DFT results

Ag3 Nb1 Se2 Te2 [Cmm2]
functional: r2SCAN+rVV10
isochoric molar heat capacity at 50 K: 87.2 J/(mol K)
isochoric molar heat capacity at 100 K: 147.2 J/(mol K)
isochoric molar heat capacity at 200 K: 182.4 J/(mol K)
isochoric molar heat capacity at 298 K: 191.2 J/(mol K)
isochoric molar heat capacity at 600 K: 197.6 J/(mol K)
isochoric molar heat capacity at 1000 K: 198.4 J/(mol K)

AgInGeTe4 [I-4]
functional: r2SCAN+rVV10
isochoric molar heat capacity at 50 K: 88.9 J/(mol K)
isochoric molar heat capacity at 100 K: 137.2 J/(mol K)
isochoric molar heat capacity at 200 K: 163.1 J/(mol K)
isochoric molar heat capacity at 298 K: 169.4 J/(mol K)
isochoric molar heat capacity at 600 K: 172.9 J/(mol K)
isochoric molar heat capacity at 1000 K: 174.3 J/(mol K)

Ba1 Ga2 Se6 Si1 [P1]
functional: r2SCAN+rVV10
isochoric molar heat capacity at 50 K: 96 J/(mol K)
isochoric molar heat capacity at 100 K: 163 J/(mol K)
isochoric molar heat capacity at 200 K: 215 J/(mol K)
isochoric molar heat capacity at 298 K: 232 J/(mol K)
isochoric molar heat capacity at 600 K: 245 J/(mol K)
isochoric molar heat capacity at 1000 K: 248 J/(mol K)

Heusler Pd₂ZrIn
functional: DFT (r2SCAN)
isochoric molar heat capacity at 50 K: 47.6 J/(mol K)
isochoric molar heat capacity at 100 K: 78.8 J/(mol K)
isochoric molar heat capacity at 200 K: 93.6 J/(mol K)
isochoric molar heat capacity at 298 K: 96.8 J/(mol K)
isochoric molar heat capacity at 600 K: 99.2 J/(mol K)
isochoric molar heat capacity at 1000 K: 99.6 J/(mol K)